hexagonal Pr3WO6Cl3 in #176, at 600 K
functional: r2SCAN
lattice thermal conductivity within one 100 nm grain (a): 1.1 W/(m K)
lattice thermal conductivity within one 100 nm grain (b): 1.1 W/(m K)
lattice thermal conductivity within one 100 nm grain (c): 2.5 W/(m K)

triclinic ZnInAlTeSe3 in #1, at 600 K
functional: r2SCAN+rVV10
lattice thermal conductivity within one 100 nm grain (a): 1.8 W/(m K)
lattice thermal conductivity within one 100 nm grain (b): 1.8 W/(m K)
lattice thermal conductivity within one 100 nm grain (c): 1.8 W/(m K)

TiO2(B) in C2/m, at 300 K
functional: r2SCAN
lattice thermal conductivity within one 100 nm grain (a): 4.8 W/(m K)
lattice thermal conductivity within one 100 nm grain (b): 7.2 W/(m K)
lattice thermal conductivity within one 100 nm grain (c): 4.3 W/(m K)

orthorhombic MgTa2S4 in #44, at 600 K
functional: r2SCAN
lattice thermal conductivity within one 100 nm grain (a): 6.8 W/(m K)
lattice thermal conductivity within one 100 nm grain (b): 1.8 W/(m K)
lattice thermal conductivity within one 100 nm grain (c): 6.1 W/(m K)

rhombohedral CsEr6CI12 in #148, at 300 K
functional: r2SCAN+rVV10
lattice thermal conductivity within one 100 nm grain (a): 0.39 W/(m K)
lattice thermal conductivity within one 100 nm grain (b): 0.39 W/(m K)
lattice thermal conductivity within one 100 nm grain (c): 0.49 W/(m K)

monoclinic PdSeO4 in #15, at 600 K
functional: r2SCAN
lattice thermal conductivity within one 100 nm grain (a): 2.5 W/(m K)
lattice thermal conductivity within one 100 nm grain (b): 0.87 W/(m K)
lattice thermal conductivity within one 100 nm grain (c): 2.4 W/(m K)

monoclinic Hf3SnO8 in #3, at 600 K
functional: r2SCAN
lattice thermal conductivity within one 100 nm grain (a): 4.5 W/(m K)
lattice thermal conductivity within one 100 nm grain (b): 3.1 W/(m K)
lattice thermal conductivity within one 100 nm grain (c): 4.7 W/(m K)

triclinic KSmHP3O10 in #2, at 300 K
functional: r2SCAN
lattice thermal conductivity within one 100 nm grain (a): 1.3 W/(m K)
lattice thermal conductivity within one 100 nm grain (b): 1.0 W/(m K)
lattice thermal conductivity within one 100 nm grain (c): 1.1 W/(m K)

monoclinic Cd2Sn2Sb3P in #5, at 600 K
functional: r2SCAN+rVV10
lattice thermal conductivity within one 100 nm grain (a): 1.1 W/(m K)
lattice thermal conductivity within one 100 nm grain (b): 1.2 W/(m K)
lattice thermal conductivity within one 100 nm grain (c): 1.1 W/(m K)